Calculated properties

ZnNbZr₂ (P4/mmm), (101) face, terminated by half a plane of Nb over Zr by r2SCAN => surface energy σ 1.93 J/m²